Calculated properties

| Crystal | Symmetry | Theory | Result |
|---|---|---|---|
| Ga2PSb | R3m | PET-OMAD-S (machine-learned potential) | unit cell volume (hexagonal axes, 12 atoms) 289.2 Å³ |
| ScTaFe4 | No. 216 | r2SCAN | unit cell volume (24 atoms) 334.3 Å³ |
| rocksalt lanthanum monosulfide | - | PET-OMat-S (machine-learned potential) | unit cell volume 203.2 Å³; number of atoms in the cell 8 |
| In2GaAlSb4 | Cm | PET-OMat-S (machine-learned potential) | unit cell volume (16 atoms) 530.7 Å³ |